Simulation summary

We ran r2SCAN on potassium hexaboride in No. 221 and found that its Vzz at the K nucleus is 0.00 ×10²¹ V/m², its Vzz at the B nucleus is -1.76 ×10²¹ V/m², its B quadrupolar asymmetry parameter ηQ is 0.00, its magnitude of the B quadrupole coupling constant is 1.73 MHz and its highest-frequency B NQR line is 0.866 MHz.